Within r²SCAN, tetragonal IrNi9Ge2 [P4/mmm, #123] is found to have an electron occupation of the 3d subshell per nickel atom of 8.8, an occupied Ni 3d band centre relative to E_F of -2.19 eV, an electron occupation of the 5d subshell per iridium atom of 8.0, an occupied Ir 5d band centre relative to E_F of -3.59 eV, an electron occupation of the 4s subshell per germanium atom of 1.5 and an occupied Ge 4s band centre relative to E_F of -9.98 eV.